Simulation summary

NaNCO [R3m, rhombohedral], +1% biaxial strain in the (11-20) plane by PBEsol -> shear modulus (Hill average) 6.73 GPa, Young's modulus (Hill average) 18.52 GPa, energy relative to the unstrained cell 0.424 meV/atom, mean in-plane stress, positive in tension 0.650 GPa, Poisson's ratio (Hill average) 0.375
Nb3Ag [Cmmm, orthorhombic], on the lattice of Mo3Ag by PBEsol -> electron-phonon coupling constant λ 0.685, electrons' mean free path at 300 K 7.070 nm